DFT-HSE06 gives Tl$_{2}$UGeSe$_{4}$ (P2/m, no. 10) a calculated band gap of 1.4 eV.
DFT-r2SCAN gives Co$_{8}$Ir (I4/mmm, no. 139) a mean energy of a set of vacancies of 1.61 eV.